r2SCAN meta-GGA predicts that LaCr4N4 (space group I4/m) has a bulk modulus of 183 GPa.

r²SCAN+rVV10 gives orthorhombic AgScSe₄Zr (space group #74) a bulk modulus of 68 GPa.